LuZrRu2 in #225 by r²SCAN -> conventional cell volume (Z = 4) 282.4 Å³, volume per atom 17.65 Å³
ZnGeHf2P4 in #82 by GGA-PBE -> cell volume (Z = 2) 378.6 Å³
AlB2-type MgB2 by r2SCAN+D4 -> unit-cell volume 28.32 Å³, number of formula units Z 1, volume per atom 9.440 Å³
RbLaAsCl in #160 by PET-OMAD-S (machine-learned potential) -> conventional cell volume (hexagonal axes, Z = 3) 390.3 Å³
Ta3W2B4C3 in P-6m2 by r²SCAN -> unit cell volume (12 atoms) 118.1 Å³
K2LiGaP2 in #72 by GGA-PBE -> cell volume V (Z = 4) 568.3 Å³
Mg2Si in #225 by r²SCAN -> unit cell volume (Z = 4) 253.4 Å³, volume per atom 21.11 Å³
InGaSb2 in R3m by HSE -> volume of the unit cell (hexagonal axes) 768.1 Å³, number of atoms in the cell 24
Sr3Ca3CuNi4O15 in #1 by r²SCAN -> unit-cell volume (Z = 1) 308.6 Å³, volume per atom 11.87 Å³
Ba2LaVO6 in #87 by GGA-PBE -> volume of the conventional unit cell (20 atoms) 310.5 Å³
La2Ni3AlGe4 in P-4m2 by r²SCAN -> cell volume V (Z = 1) 176.8 Å³
LiCuS2 in Pnnm by GGA-PBEsol -> volume of the unit cell 128.0 Å³, number of formula units Z 2
CdZn2BeTe4 in #82 by r2SCAN+rVV10 -> unit cell volume (16 atoms) 449.8 Å³
Na2In2S3Te in #5 by GGA-PBEsol -> unit cell volume 453.2 Å³, number of formula units Z 2, volume per atom 28.33 Å³
NiAuSn2 in #164 by DFT-LDA -> volume of the conventional unit cell 75.08 Å³, number of formula units Z 1
GeTaSi2C3Sn in #8 by r2SCAN+SOC -> volume of the conventional unit cell 243.8 Å³, number of atoms in the cell 16